Compound; Symmetry; Functional; Volume of the unit cell [Å³]; Number of atoms in the cell
intermetallic Ta4Zr; I4/m, #87; r2SCAN; 190.4; 10